When fcc Ir (Fm$\bar{3}$m, #225) is calculated with vdW-DF-cx, the cell volume V is 56.87 Å³ and the number of atoms in the cell is 4.
When cubic SbPt$_{7}$ (Fm$\bar{3}$m, #225) is calculated with AM05, the volume of the conventional unit cell (Z = 4) is 496.8 Å³.
We ran DFT (PBEsol) on orthorhombic TaAsTe (Immm, #71) and found that its unit cell volume is 245.7 Å³ and its number of formula units Z is 4.
We ran PET-MAD-S 1.6 (machine-learned potential) on orthorhombic Zr$_{2}$SiGe (Pmn2$_{1}$, #31) and found that its cell volume is 146.0 Å³ and its number of formula units Z is 2.
When monoclinic intermetallic Au$_{5}$ZnAl$_{2}$ (C2/c, #15) is calculated with r2SCAN meta-GGA, the unit cell volume (32 atoms) is 564.8 Å³ and the volume per atom is 17.65 Å³.
When WMo3Se8 (P63/mmc) is calculated with HSE06+D3, the cell volume V is 452.6 Å³ and the number of atoms in the cell is 24.
When orthorhombic barium strontium zirconium oxide BaSrZr$_{2}$O$_{6}$ (Imm2, #44) is calculated with MACE-MPA-0 (machine-learned potential), the cell volume V is 298.4 Å³ and the number of formula units Z is 2.
When monoclinic tin telluride Sn$_{2}$Te (C2/m, #12) is calculated with PET-OMat-S (machine-learned potential), the unit-cell volume (24 atoms) is 792.6 Å³.
When cubic intermetallic LiZnAuSn (F$\bar{4}$3m, #216) is calculated with PET-OMAD-S (machine-learned potential), the volume of the conventional unit cell is 273.2 Å³, the number of atoms in the cell is 16 and the volume per atom is 17.07 Å³.
When monoclinic lanthanum gallium telluride LaGaTe$_{2}$ (P2$_{1}$/m, #11) is calculated with r²SCAN+rVV10, the cell volume V (8 atoms) is 234.9 Å³ and the volume per atom is 29.36 Å³.
When Ta5NbSi4 (P4/m) is calculated with optB88-vdW, the cell volume V is 159.5 Å³, the number of atoms in the cell is 10 and the volume per atom is 15.95 Å³.
When orthorhombic Si$_{2}$BON$_{3}$ (Ima2, #46) is calculated with r2SCAN meta-GGA, the cell volume V is 362.3 Å³ and the number of atoms in the cell is 28.
We ran r2SCAN meta-GGA on hcp Rh and found that its unit cell volume is 27.62 Å³, its number of atoms in the cell is 2 and its volume per atom is 13.81 Å³.
We ran r2SCAN meta-GGA on rhombohedral barium gold silicide BaAu$_{3}$Si (R3m, #160) and found that its unit cell volume (hexagonal axes, Z = 3) is 349.8 Å³ and its volume per atom is 23.32 Å³.
We ran DFT (PBE) on tetragonal intermetallic Hf$_{5}$V$_{4}$Fe$_{11}$ (I4/m, #87) and found that its conventional cell volume is 546.4 Å³ and its number of formula units Z is 2.
We ran DFT (PBE) on ScGaO3 (R3c) and found that its unit cell volume (hexagonal axes) is 328.3 Å³ and its number of atoms in the cell is 30.
We ran DFT (PBEsol) on orthorhombic intermetallic TiNbCu$_{4}$ (Amm2, #38) and found that its unit cell volume (Z = 2) is 159.5 Å³.
When tetragonal hafnium nickel silicide HfNi$_{2}$Si$_{2}$ (I4/mmm, #139) is calculated with r²SCAN+rVV10, the unit cell volume (10 atoms) is 132.5 Å³.
We ran r2SCAN meta-GGA on rhombohedral yttrium tungsten nitride YWN$_{3}$ (R3c, #161) and found that its unit-cell volume (hexagonal axes) is 366.9 Å³ and its number of atoms in the cell is 30.
When hexagonal intermetallic BaNi (P6$_{3}$/mmc, #194) is calculated with DFT (PBEsol), the volume of the conventional unit cell is 103.0 Å³, the number of atoms in the cell is 4 and the volume per atom is 25.74 Å³.
We ran PET-OMAD-S+D3(BJ) (machine-learned potential) on trigonal AlB$_{5}$N$_{5}$P (P3m1, #156) and found that its cell volume V is 110.7 Å³ and its number of formula units Z is 1.
We ran PBE+D3(BJ) on monoclinic SbSI (P2$_{1}$/m, #11) and found that its cell volume V is 379.8 Å³ and its number of atoms in the cell is 12.
We ran r2SCAN meta-GGA on hexagonal zirconium tantalum aluminum carbide ZrTaAlC (P6$_{3}$mc, #186) and found that its unit cell volume (8 atoms) is 125.0 Å³ and its volume per atom is 15.63 Å³.
When monoclinic lanthanum molybdenum nitride LaMoN$_{3}$ (C2/c, #15) is calculated with r2SCAN meta-GGA, the unit cell volume is 653.6 Å³ and the number of atoms in the cell is 40.
When B2 NiAl (Pm-3m) is calculated with MEAM (force field), the volume of the unit cell is 23.81 Å³ and the number of formula units Z is 1.
We ran r2SCAN meta-GGA on Ti3Co4Rh (R-3m) and found that its volume of the unit cell (hexagonal axes, 24 atoms) is 299.0 Å³ and its volume per atom is 12.46 Å³.
We ran r2SCAN meta-GGA on orthorhombic Mo$_{2}$C and found that its unit cell volume is 148.9 Å³, its number of atoms in the cell is 12 and its volume per atom is 12.41 Å³.
When hexagonal intermetallic NdAlBi$_{2}$ (P6/mmm, #191) is calculated with r²SCAN+rVV10, the volume of the unit cell (24 atoms) is 688.3 Å³.
We ran DFT (PBEsol) on hexagonal barium palladium germanide BaPd$_{2}$Ge (P6$_{3}$/mmc, #194) and found that its volume of the unit cell (Z = 2) is 182.6 Å³.
We ran DFT (PBEsol) on tetragonal calcium molybdenum oxide CaMoO$_{4}$ (P4/nbm, #125) and found that its cell volume (Z = 2) is 151.3 Å³.
We ran DFT (PBEsol) on HfPdCuGa (F-43m) and found that its cell volume V is 243.1 Å³ and its number of formula units Z is 4.
We ran r²SCAN+D3(BJ) on NaCl-type CaTe and found that its unit cell volume (Z = 4) is 255.4 Å³.